DFT results

compound & space group & case & functional & remark & result \\
\hline
calcite-type indium(III) borate & - & - & r²SCAN & - & hole effective mass in the heaviest direction 4.03 m_e; splitting between the top two valence bands at the VBM 0.57 eV; minimum energy separation to the next conduction band for states near the CBM 3.39 eV; minimum splitting between the top two valence bands near the VBM 0.19 eV; abs(Ec↑ − Ec↓) 0.00 eV; energy separation between the VBM and the opposite-spin valence band edge 0.00 eV \\
O₄RhSb & #30 & - & r²SCAN & - & formation energy per atom -1.28 eV atom⁻¹ \\
CuTaW₂ & #216 & - & GGA-PBEsol & - & formation energy per atom 0.25 eV atom⁻¹ \\
As₂K₄Zn & #166 & - & GGA-PBEsol & doubtful & reciprocal of the direction-averaged inverse hole effective mass 2.119 m_e \\
Na₄O₄Rh & #87 & - & r²SCAN & - & average volume per atom 13.2 Å^3/atom \\
RhRu & #156 & on the lattice of RhCu & r²SCAN & - & average DOS within approximately ±0.2 eV of the Fermi level 0.930 states/eV per atom; average electron speed at the Fermi level 5.230 10⁵ m/s; orientationally averaged unscreened plasma frequency 8.239 eV; ωp (basal plane) 8.902 eV; Drude plasma frequency for light polarized along c 6.723 eV; directionally averaged resistivity–mean free path product 4.791 10⁻¹⁶ Ω m² \\
Ba₄Cu₃MnO₈ & #131 & - & r²SCAN+U & - & formation energy per atom -2.09 eV atom⁻¹ \\
AsPSe₃ & #160 & - & r²SCAN+rVV10 with independent particles and HSE06's gap, where absorption reaches 1 per μm & by direct transitions alone, 0.14 eV above the indirect gap & E(α = 1 μm⁻¹) 0.84 eV \\